compound  symmetry  system  method  result
orthorhombic TiGeSi  Fdd2  -  PBEsol  room-temperature resistivity 12.6 uOhm cm
monoclinic CoCrO(AsO₄)  C2/c  -  PBE+U  calculated minimum direct energy gap 2.01 eV
tetragonal Pb₂HfTiO₆  I4mm  -  HSE06  calculated bandgap 3.43 eV
monoclinic BaCaH₂(NH₂)₂  Pm  -  r²SCAN  mass density 3.17 g/cm³; ΔE vs. competing phases 72 meV per atom; E_coh 3.37 eV atom⁻¹
Mg2SiO4  Fd-3m  +0.8% uniaxial strain along [001]  PBEsol  CBM effective mass 0.38 mₑ
orthorhombic Y₂Al  Pnma  no spin  r²SCAN  calculated bandgap 0.00 eV
triclinic AgPbF₆  P1̄  -  PBE  mass density 5.01 g/cm³; ΔE vs. competing phases -5 meV per atom; E_coh 3.14 eV atom⁻¹
K4H2S  R-3m  -  r2SCAN+rVV10  mass density 1.60 g/cm³; E_coh 2.26 eV atom⁻¹